Calculated properties

We ran r2SCAN+rVV10 on monoclinic Cs<sub>2</sub>HgSiTe<sub>4</sub> in P2/c and found that its formation energy per atom is -0.67 eV/atom.
We ran r2SCAN+SOC on monoclinic Y<sub>3</sub>ScGeBiSe<sub>2</sub> in Pm and found that its formation energy per atom is -1.53 eV/atom.
When orthorhombic Cr<sub>2</sub>MnSi<sub>6</sub> in C222 is calculated with r²SCAN, the formation energy per atom is -0.19 eV/atom.
When tetragonal Cs<sub>2</sub>PbCl<sub>3</sub>I in I4mm is calculated with r2SCAN+D3(BJ) (remark: doubtful: it includes the strain energy of another functional's geometry), the formation energy per atom is -1.87 eV/atom.
We ran r²SCAN on orthorhombic PaON in Pnma and found that its formation energy per atom is -3.02 eV/atom.
When Tl3Y(PO4)2 in P-3m1 is calculated with r²SCAN, the formation energy per atom is -2.33 eV/atom.
When orthorhombic Ba<sub>4</sub>Pd<sub>3</sub>In in Pmm2 is calculated with r²SCAN, the formation energy per atom is -0.54 eV/atom.
We ran r²SCAN on tetragonal Rb<sub>3</sub>BeH<sub>5</sub> in I4/mcm and found that its formation energy per atom is -0.34 eV/atom.
When orthorhombic Nb<sub>3</sub>Mo in Immm is calculated with SevenNet-0 (machine-learned potential), the formation energy per atom is -0.12 eV/atom.
We ran r²SCAN on Pd2PtB in Pmmn and found that its formation energy per atom is -0.24 eV/atom.
When TlPbSbCl6 in P-31c is calculated with r2SCAN+rVV10, the formation energy per atom is -1.18 eV/atom.
When triclinic Sn<sub>6</sub>As<sub>4</sub>OS in P1 is calculated with r²SCAN, the formation energy per atom is -0.23 eV/atom.
When orthorhombic CaAg<sub>2</sub>SiSe<sub>4</sub> in I222 is calculated with r2SCAN+rVV10, the formation energy per atom is -0.79 eV/atom.
We ran HSEsol on orthorhombic Rb<sub>2</sub>CuVS<sub>4</sub> in Fddd and found that its formation energy per atom is -1.15 eV/atom.
When monoclinic V<sub>3</sub>O(PO<sub>4</sub>)<sub>3</sub> in P2<sub>1</sub>/m is calculated with r2SCAN+U, the formation energy per atom is -2.46 eV/atom.
We ran r²SCAN on trigonal NiRh<sub>2</sub>Ge<sub>3</sub> in P-3m1 and found that its formation energy per atom is -0.17 eV/atom.